First-principles data

Pt2CuSn (Pmmn) was studied in r²SCAN, where its platinum 5d density of states at the Fermi energy per eV per platinum atom equals 0.22, its copper 3d density of states at the Fermi energy per eV per copper atom equals 0.12, its tin 5s density of states at the Fermi energy per eV per tin atom equals 0.075 and its tin 5p density of states at the Fermi energy per eV per tin atom equals 0.29. monoclinic Sr$_3$Ag$_2$Sn$_4$ (No. 12) was studied in r²SCAN, where its strontium 4d density of states at the Fermi energy per eV per strontium atom equals 0.35, its silver 4d density of states at the Fermi energy per eV per silver atom equals 0.073, its tin 5s density of states at the Fermi energy per eV per tin atom equals 0.025 and its tin 5p density of states at the Fermi energy per eV per tin atom equals 0.49. tetragonal SrMg$_4$Au$_5$ (No. 123) was studied in r²SCAN, where its strontium 4d density of states at the Fermi energy per eV per strontium atom equals 0.63 and its gold 5d density of states at the Fermi energy per eV per gold atom equals 0.051. tetragonal VNi$_4$Pd$_3$ (No. 139) was studied in r²SCAN, where its vanadium 3d density of states at the Fermi energy per eV per vanadium atom equals 0.86, its nickel 3d density of states at the Fermi energy per eV per nickel atom equals 0.80 and its palladium 4d density of states at the Fermi energy per eV per palladium atom equals 0.59. monoclinic Hf$_8$MoPt$_2$ (No. 12) was studied in r²SCAN, where its hafnium 5d density of states at the Fermi energy per eV per hafnium atom equals 0.54, its molybdenum 4d density of states at the Fermi energy per eV per molybdenum atom equals 0.39 and its platinum 5d density of states at the Fermi energy per eV per platinum atom equals 0.15. orthorhombic MgCo$_2$Sn$_2$ (No. 59) was studied in r²SCAN, where its cobalt 3d density of states at the Fermi energy per eV per cobalt atom equals 0.96, its tin 5s density of states at the Fermi energy per eV per tin atom equals 0.031 and its tin 5p density of states at the Fermi energy per eV per tin atom equals 0.25. rhombohedral NaCa$_3$PtO$_6$ (No. 167) was studied in r²SCAN, where its calcium 3d density of states at the Fermi energy per eV per calcium atom equals 0.032, its platinum 5d density of states at the Fermi energy per eV per platinum atom equals 1.11 and its oxygen 2p density of states at the Fermi energy per eV per oxygen atom equals 0.32. orthorhombic Co$_2$NiRh$_3$ (No. 65) was studied in r²SCAN, where its cobalt 3d density of states at the Fermi energy per eV per cobalt atom equals 0.84, its nickel 3d density of states at the Fermi energy per eV per nickel atom equals 1.04 and its rhodium 4d density of states at the Fermi energy per eV per rhodium atom equals 0.77. Within r²SCAN, tetragonal HfZr$_2$Pd (No. 123) is found to have a hafnium 5d density of states at the Fermi energy per eV per hafnium atom of 0.58, a zirconium 4d density of states at the Fermi energy per eV per zirconium atom of 0.99 and a palladium 4d density of states at the Fermi energy per eV per palladium atom of 0.23. Within r²SCAN, tetragonal SrIr$_2$Sn$_2$ (No. 139) is found to have a strontium 4d density of states at the Fermi energy per eV per strontium atom of 0.46, an iridium 5d density of states at the Fermi energy per eV per iridium atom of 0.78, a tin 5s density of states at the Fermi energy per eV per tin atom of 0.051 and a tin 5p density of states at the Fermi energy per eV per tin atom of 0.35. Within r²SCAN, tetragonal YPdPt$_4$Al$_2$ (No. 139) is found to have an yttrium 4d density of states at the Fermi energy per eV per yttrium atom of 0.20, a palladium 4d density of states at the Fermi energy per eV per palladium atom of 0.15, a platinum 5d density of states at the Fermi energy per eV per platinum atom of 0.13 and an aluminum 3p density of states at the Fermi energy per eV per aluminum atom of 0.18. Within r²SCAN, Zr5N2 (C2/c) is found to have a zirconium 4d density of states at the Fermi energy per eV per zirconium atom of 0.69 and a nitrogen 2p density of states at the Fermi energy per eV per nitrogen atom of 0.082. orthorhombic BaYAuSi$_3$ (No. 69) was studied in r²SCAN, where its barium 5d density of states at the Fermi energy per eV per barium atom equals 0.75, its yttrium 4d density of states at the Fermi energy per eV per yttrium atom equals 1.01, its gold 5d density of states at the Fermi energy per eV per gold atom equals 0.067 and its silicon 3p density of states at the Fermi energy per eV per silicon atom equals 0.20. Within r²SCAN, MgTi4 (Immm) is found to have a titanium 3d density of states at the Fermi energy per eV per titanium atom of 0.84. rock-salt ErSb (Fm-3m) was studied in r2SCAN+rVV10, where its erbium 5d density of states at the Fermi energy per eV per erbium atom equals 0.13, its antimony 5s density of states at the Fermi energy per eV per antimony atom equals 0.00 and its antimony 5p density of states at the Fermi energy per eV per antimony atom equals 0.088. Within r²SCAN, cubic MgCuAgGa (No. 216) is found to have a copper 3d density of states at the Fermi energy per eV per copper atom of 0.059, a silver 4d density of states at the Fermi energy per eV per silver atom of 0.040, a gallium 4s density of states at the Fermi energy per eV per gallium atom of 0.060 and a gallium 4p density of states at the Fermi energy per eV per gallium atom of 0.42. orthorhombic MnNi$_4$Pt$_5$ (No. 47) was studied in r²SCAN, where its manganese 3d density of states at the Fermi energy per eV per manganese atom equals 0.33, its nickel 3d density of states at the Fermi energy per eV per nickel atom equals 1.26 and its platinum 5d density of states at the Fermi energy per eV per platinum atom equals 0.54. hexagonal Tb$_2$NiAs$_2$ (No. 194) was studied in r²SCAN, where its terbium 5d density of states at the Fermi energy per eV per terbium atom equals 0.33, its nickel 3d density of states at the Fermi energy per eV per nickel atom equals 0.26, its arsenic 4s density of states at the Fermi energy per eV per arsenic atom equals 0.001 and its arsenic 4p density of states at the Fermi energy per eV per arsenic atom equals 0.075. Within r²SCAN, tetragonal LaNi$_4$Ga$_8$ (No. 139) is found to have a lanthanum 5d density of states at the Fermi energy per eV per lanthanum atom of 0.46, a lanthanum 4f density of states at the Fermi energy per eV per lanthanum atom of 0.083, a nickel 3d density of states at the Fermi energy per eV per nickel atom of 0.53, a gallium 4s density of states at the Fermi energy per eV per gallium atom of 0.050 and a gallium 4p density of states at the Fermi energy per eV per gallium atom of 0.17. Within r²SCAN, LaMg4Rh2 (P42/mnm) is found to have a lanthanum 5d density of states at the Fermi energy per eV per lanthanum atom of 0.53, a lanthanum 4f density of states at the Fermi energy per eV per lanthanum atom of 0.062 and a rhodium 4d density of states at the Fermi energy per eV per rhodium atom of 0.24. tetragonal CrNi$_2$Cu (No. 123) was studied in r²SCAN, where its chromium 3d density of states at the Fermi energy per eV per chromium atom equals 0.44, its nickel 3d density of states at the Fermi energy per eV per nickel atom equals 0.70 and its copper 3d density of states at the Fermi energy per eV per copper atom equals 0.17. tetragonal Sr$_4$LaZn$_5$ (No. 123) was studied in r²SCAN, where its strontium 4d density of states at the Fermi energy per eV per strontium atom equals 0.76, its lanthanum 5d density of states at the Fermi energy per eV per lanthanum atom equals 1.08, its lanthanum 4f density of states at the Fermi energy per eV per lanthanum atom equals 0.14 and its zinc 3d density of states at the Fermi energy per eV per zinc atom equals 0.006. Within r²SCAN, orthorhombic TiPd$_5$ (No. 65) is found to have a titanium 3d density of states at the Fermi energy per eV per titanium atom of 0.50 and a palladium 4d density of states at the Fermi energy per eV per palladium atom of 0.36. monoclinic Ba$_3$In$_7$Sn$_4$ (No. 12) was studied in r²SCAN, where its barium 5d density of states at the Fermi energy per eV per barium atom equals 0.36, its indium 5s density of states at the Fermi energy per eV per indium atom equals 0.11, its indium 5p density of states at the Fermi energy per eV per indium atom equals 0.26, its tin 5s density of states at the Fermi energy per eV per tin atom equals 0.074 and its tin 5p density of states at the Fermi energy per eV per tin atom equals 0.24.